Simulation summary

crystal; space group; functional; result
ordered ScCoSn0.5Si0.5; Fmm2; PET-OMat-S (machine-learned potential); cell volume (24 atoms) 392.6 Å³
YMgPd6; P4/mmm; r2SCAN; "unit-cell volume 129.8 Å³; number of atoms in the cell 8"
KInS2; C2; r2SCAN; unit-cell volume (16 atoms) 559.2 Å³
CrRu2Ga2; I4/mmm; MACE-MPA-0 (machine-learned potential); "unit cell volume 138.7 Å³; number of atoms in the cell 10"
HfV3C4; Pmm2; vdW-DF-C09; "cell volume 97.67 Å³; number of formula units Z 1"
BaSn2Ge; I-42m; HSE06; cell volume V (Z = 8) 938.7 Å³
CdInGaSe2Te2; C2; r²SCAN+D3(BJ); "unit-cell volume (Z = 2) 429.9 Å³; volume per atom 30.71 Å³"
BZO; Imma; r²SCAN+rVV10; unit-cell volume (20 atoms) 294.8 Å³
Zn4OTe3; P-43m; r2SCAN; cell volume (8 atoms) 187.5 Å³
MgZrNi2Bi2; Pmn2_1; r²SCAN+rVV10; "volume of the conventional unit cell (Z = 2) 238.1 Å³; volume per atom 19.84 Å³"
α-cristobalite silicon dioxide; -; r2SCAN; "unit cell volume (12 atoms) 172.1 Å³; volume per atom 14.34 Å³"
Mg2Sn3GeO6; Cm; r2SCAN; unit cell volume (24 atoms) 395.0 Å³